Task: estimate the r2SCAN+DMFT at 600 K, paramagnetic result for O5 Ru2 (space group C2/c).
Answer: DMFT mass enhancement 1.29 and energy gap from paramagnetic DMFT 0.0 eV